At the GGA-PBEsol level, MgAsO₃ [R3̄, rhombohedral] shows an average high-frequency dielectric constant of 5.487, an orientationally averaged refractive index in the long-wavelength limit of 2.342 and an optical anisotropy Δn (ne − no) of -0.074.
At the GGA-PBEsol level, AlGaMgS₂Te₂ [P1, triclinic] shows an average high-frequency dielectric constant of 6.807 and an orientationally averaged refractive index in the long-wavelength limit of 2.609.